Calculated properties

According to r2SCAN meta-GGA, monoclinic CFeMnSc2Si2 (#8) has a largest spin moment within a sphere of 1.83 μB.
According to r2SCAN meta-GGA, Sr2Pt6GaB (R-3m) has a width of hyperbolic range of 0.00 eV and a mean interband ε2 from 800 to 2500 nm of 23.
At the r²SCAN+U level, rhombohedral cobalt hexafluorozirconate (CoZrF6) (#166) shows an electrons per atom (filled shells, Co 3d) of 7.1, a band centre from the valence band top (filled shells, Co 3d) of -2.01 eV, an electrons per atom (filled shells, Zr 4d) of 1.5, a band centre from the valence band top (filled shells, Zr 4d) of -4.88 eV, an electrons per atom (filled shells, F 2p) of 5.6 and a band centre from the valence band top (filled shells, F 2p) of -3.93 eV.
According to r2SCAN meta-GGA, monoclinic Ba2GePd6Te (#12) has a mean interband ε2 from 800 to 2500 nm of 21.
At the r²SCAN+rVV10 level, rhombohedral zirconium titanium chromium carbide (ZrTi3CrC5) (#160) shows a density of states within about 0.4 eV of the Fermi level of 0.336 states/eV per atom.
At the r²SCAN shifted to the HSE06 gap level, Ca2RuH6 (Fm-3m) shows an onset of direct absorption at 10 per μm of 5.35 eV, a direct absorption at 589 nm of 0.00 per μm and an efficiency of an ideal solar cell 0.5 μm thick by direct absorption of 0.0 %.
According to r2SCAN meta-GGA, orthorhombic SrAg5Zn7 intermetallic (#44) has a field gradient Vzz (Sr) of 2.78 ×10²¹ V/m², a field gradient's asymmetry (Sr) of 0.26, a quadrupole coupling size (Sr) of 20.5 MHz and a highest NQR line (Sr) of 3.40 MHz.
At the r2SCAN meta-GGA level, a (10-1)-oriented surface of monoclinic calcium peroxide (CaO2) (#15) shows a surface ionization energy of 5.26 eV.